First-principles data

## MnSSe [R3m]
r2SCAN+rVV10 results
mean Bader effective charge QB of Mn: 1.24 e
mean Bader effective charge QB of Se: -0.51 e
mean Bader effective charge QB of S: -0.73 e

## InLa2Ru2 [C2/c]
r²SCAN results
mean Bader effective charge QB of La: 1.20 e
mean Bader effective charge QB of Ru: -1.12 e
mean Bader effective charge QB of In: -0.16 e

## F9LiRb3Tl2 [P-3m1]
r²SCAN results
mean Bader effective charge QB of Rb: 0.91 e
mean Bader effective charge QB of Li: 0.93 e
mean Bader effective charge QB of Tl: 1.63 e
mean Bader effective charge QB of F: -0.77 e

## La2MgN [Imma]
r2SCAN+rVV10 results
mean Bader effective charge QB of La: 1.27 e
mean Bader effective charge QB of Mg: -0.74 e
mean Bader effective charge QB of N: -1.80 e

## TiCu2Zn3 [P63/mmc]
r²SCAN results
mean Bader effective charge QB of Ti: 1.37 e
mean Bader effective charge QB of Cu: -0.53 e
mean Bader effective charge QB of Zn: -0.10 e

## Ba2N [R-3m]
r2SCAN+rVV10 results
mean Bader effective charge QB of Ba: 0.91 e
mean Bader effective charge QB of N: -1.82 e

## Cu4Mg5Ni [P4/mmm]
r²SCAN results
mean Bader effective charge QB of Mg: 1.55 e
mean Bader effective charge QB of Ni: -1.69 e
mean Bader effective charge QB of Cu: -1.52 e

## CsRb2GaBi2 [Ibam]
r2SCAN+rVV10 results
mean Bader effective charge QB of Cs: 0.65 e
mean Bader effective charge QB of Rb: 0.72 e
mean Bader effective charge QB of Ga: 0.16 e
mean Bader effective charge QB of Bi: -1.12 e

## CoMg4Y [Pmma]
r²SCAN results
mean Bader effective charge QB of Y: 1.26 e
mean Bader effective charge QB of Mg: 0.80 e
mean Bader effective charge QB of Co: -4.32 e

## Hf5N4 [I4/m]
r²SCAN results
mean Bader effective charge QB of Hf: 1.61 e
mean Bader effective charge QB of N: -2.01 e

## Co5GaMn6 [Cmmm]
r²SCAN results
mean Bader effective charge QB of Mn: 0.44 e
mean Bader effective charge QB of Co: -0.45 e
mean Bader effective charge QB of Ga: -0.39 e

## BaSiS3 [C2/c]
r2SCAN+rVV10 results
mean Bader effective charge QB of Ba: 1.55 e
mean Bader effective charge QB of Si: 2.70 e
mean Bader effective charge QB of S: -1.42 e